Simulation summary

Mg5ScS6 [#12] by HSE06 -> computed least direct gap 0.95 eV
Cu2MnZrTe4 [#42] by PBEsol -> highest zone-centre vibration of the computed cell 223.3 cm⁻¹, largest spin moment on one atom 4.141 μB
Y3Fe2Co6Ni [R-3m] by PBEsol+SOC -> magnetic moment 0.94 μB per atom
K2MgCl4 [I4/mmm], (001) surface, ending in Cl over K by r2SCAN+rVV10 -> outer atoms move out from slab middle (Cl) 0.01 Å
ordered NaAlS0.5Se1.5 [#5], aluminum-site tin, 1 out of 8 by SCAN+rVV10 (remark: doubtful: it includes the strain energy of another functional's geometry) -> substitution energy 2.65 eV
A-type Gd2O3 by r²SCAN -> mean on site force constant (Gd) 234 N/m, mean on site force constant (O) 153 N/m
K2CdTiO4 [#82] by PBEsol -> shear modulus (Hill average) 12.53 GPa, Young's modulus (Hill average) 34.31 GPa, elastic constant C11 98.63 GPa, elastic constant C12 36.03 GPa, elastic constant C13 46.38 GPa
Rh2MoO6 [#136] by r²SCAN -> permittivity at 633 nm (ε1) 3.2, permittivity at 633 nm (ε2) 18
Na2IrCuH6 [#164] by r²SCAN -> field gradient Vzz (Na) 1.33 ×10²¹ V/m², field gradient's asymmetry (Na) 0.00, quadrupole coupling size (Na) 3.35 MHz, highest NQR line (Na) 1.67 MHz, field gradient Vzz (Cu) -10.7 ×10²¹ V/m², field gradient's asymmetry (Cu) 0.00
C14 Laves phase Mg2Cu3Si by r²SCAN (remark: metallic, and in good metals electrons carry most of the heat) -> electronic thermal conductivity by Wiedemann Franz at 300 K 100 W/(m K), bulk over shear modulus 1.52, longitudinal sound speed 6.24 km/s, transverse sound speed 3.70 km/s, mean sound speed 4.09 km/s, Debye temperature 506 K, minimum lattice thermal conductivity 1.3 W/(m K)
Sc2NbRu3 [#65] by r²SCAN -> interband ε2 (0.5 eV) 24, interband ε2 (0.75 eV) 24, interband ε2 (1 eV) 12, interband ε2 (1.25 eV) 14, interband ε2 (1.5 eV) 22, interband ε2 (2 eV) 25
SrMnPtO6 [#149], at a temperature of 300 K by r²SCAN -> lattice thermal conductivity 6.1 W/(m K), isotopically pure lattice thermal conductivity 6.2 W/(m K), lattice thermal conductivity in 100 nm grains 4.5 W/(m K), lattice thermal diffusivity 2.6 mm²/s, isochoric heat capacity 2.36 MJ/(m³ K), heat capacity weighted anharmonic linewidth percent of frequency 1.4
La2NiPN [#11] by r²SCAN -> field gradient Vzz (Ni) 11.9 ×10²¹ V/m², field gradient's asymmetry (Ni) 0.01, quadrupole coupling size (Ni) 46.5 MHz, highest NQR line (Ni) 23.3 MHz, field gradient Vzz (P) -2.27 ×10²¹ V/m², field gradient's asymmetry (P) 0.08
CaY2P [R-3m] by r2SCAN+rVV10 -> absorption of a small sphere in water (400 to 700 nm) 27 μm²/μm³, absorption of a small sphere in water (700 to 1350 nm) 11 μm²/μm³
VWZn [P3m1], +1% biaxial strain in the (11-20) plane by BEEF-vdW -> volume 14.9 Å³ per atom
ordered Hf0.8Zr0.2C [#87] by r²SCAN -> volume 12.6 Å³ per atom